When CuPd2Sr3 (Pnma) is calculated with r2SCAN, the E above hull is 18 meV atom⁻¹, the cohesive energy is 3.35 eV atom⁻¹, the D(E_F) is 0.52 per eV per atom, the band-structure Sommerfeld coefficient γ_band is 7.38 mJ/(mol K²) and the crystal density is 5.37 g/cc. We ran PBEsol+DMFT on a slab cut parallel to the (101) plane of GaPt3 (approximately 9 Å thick, with Pd on the outermost Pt sites) and found that its Sommerfeld coefficient γ is 4.740 mJ/(mol K²). When ordered Hg0.5Cd0.5Se0.5Te0.5 (I2_12_12_1) is calculated with r2SCAN, the lowest zone-centre optic mode frequency (negative when imaginary) is 17.44 cm^-1, the directionally averaged linear coefficient of thermal expansion (CTE) at 300 K is 4.082 ×10⁻⁶ K⁻¹, the thermodynamic Grüneisen parameter γ_th at 300 K is 0.439, the C_p at 300 K is 48.76 J/(mol K) and the 298.15 K entropy is 99.06 J/(mol K). We ran PBEsol+DMFT at 600 K with a fixed double counting on Ga3PtV4 (P-4m2) (double counting: fixed, bands: pbesol, kelvin: 600) and found that its magnetic-ion contribution to the states at the poorer edge of the DMFT gap (0 if there is no gap or a wide band sets it) is 0.00 % and its electronic heat capacity coefficient by DMFT is 26.4 mJ/(mol K²). We ran r2SCAN on BaGeInIr (P4/nmm) and found that its E above hull is 98 meV atom⁻¹, its cohesive energy is 4.45 eV atom⁻¹, its D(E_F) is 0.26 per eV per atom, its band-structure Sommerfeld coefficient γ_band is 2.40 mJ/(mol K²), its crystal density is 7.84 g/cc and its ΔH_f (incl. SOC) is -0.573 eV atom⁻¹. We ran r2SCAN on B4O14Sr5Te (P4/mnc) and found that its S_vib(50 K) is 53 J/(mol K), its S_vib(100 K) is 151 J/(mol K), its S_vib(200 K) is 334 J/(mol K), its S_vib(298 K) is 482 J/(mol K), its S_vib(600 K) is 811 J/(mol K) and its S_vib(1000 K) is 1090 J/(mol K). When AsMg2N3 (Cmc2_1) is calculated with PET-OMAD-S (machine-learned potential), the directionally averaged linear coefficient of thermal expansion (CTE) at 300 K is 4.199 ×10⁻⁶ K⁻¹, the thermodynamic Grüneisen parameter γ_th at 300 K is 0.694, the C_p at 300 K is 105.66 J/(mol K) and the 298.15 K entropy is 89.40 J/(mol K). We ran r2SCAN on CuS3SrY (Pnma) and found that its S_vib(50 K) is 18.6 J/(mol K), its S_vib(100 K) is 62.4 J/(mol K), its S_vib(200 K) is 139.2 J/(mol K), its S_vib(298 K) is 192.6 J/(mol K), its S_vib(600 K) is 293.4 J/(mol K) and its S_vib(1000 K) is 369.0 J/(mol K). We ran r2SCAN on PdRhTa (I4mm) and found that its E above hull is 57 meV atom⁻¹, its cohesive energy is 6.32 eV atom⁻¹, its D(E_F) is 0.53 per eV per atom, its band-structure Sommerfeld coefficient γ_band is 3.75 mJ/(mol K²), its crystal density is 13.89 g/cc and its ΔH_f (incl. SOC) is -0.491 eV atom⁻¹. We ran PBEsol+DMFT on the (100) surface of SrFe2NAs (Cmcm) (5.8 Å film) and found that its Sommerfeld coefficient γ is 36.585 mJ/(mol K²). We ran r2SCAN on IrLaNiPSn (P4/nmm) and found that its E above hull is 39 meV atom⁻¹, its cohesive energy is 5.35 eV atom⁻¹, its D(E_F) is 0.37 per eV per atom, its band-structure Sommerfeld coefficient γ_band is 4.40 mJ/(mol K²), its crystal density is 9.98 g/cc and its ΔH_f (incl. SOC) is -0.870 eV atom⁻¹. We ran r2SCAN on Sc2YZn6 (P6/mmm) and found that its E above hull is 29 meV atom⁻¹, its cohesive energy is 2.73 eV atom⁻¹, its D(E_F) is 0.57 per eV per atom, its band-structure Sommerfeld coefficient γ_band is 12.06 mJ/(mol K²) and its crystal density is 5.83 g/cc.